DFT results

LiTi2N3 (space group Immm) by r2SCAN shifted to the HSE06 gap -> theoretical onset above band gap 0.85 eV, onset of direct absorption at 10 per μm 2.15 eV, direct absorption at 589 nm 8.6 per μm, efficiency of an ideal solar cell 0.5 μm thick by direct absorption 11.6 %
AgPH2Se4 (space group P1) by r2SCAN shifted to the HSE06 gap -> theoretical onset above band gap 0.18 eV, onset of direct absorption at 10 per μm 2.84 eV, direct absorption at 589 nm 0.00 per μm, efficiency of an ideal solar cell 0.5 μm thick by direct absorption 8.9 %
TiV3Sb2(PO4)6 (space group P1) by r2SCAN+U shifted to the HSE06 gap -> theoretical onset above band gap 0.02 eV, onset of direct absorption at 10 per μm 1.77 eV, direct absorption at 589 nm 1.5 per μm, efficiency of an ideal solar cell 0.5 μm thick by direct absorption 12.3 %
Cs2YScTe4 (space group P2/m) by r2SCAN+rVV10 shifted to the HSE06 gap -> theoretical onset above band gap 0.66 eV, onset of direct absorption at 10 per μm 2.56 eV, direct absorption at 589 nm 0.32 per μm, efficiency of an ideal solar cell 0.5 μm thick by direct absorption 13.0 %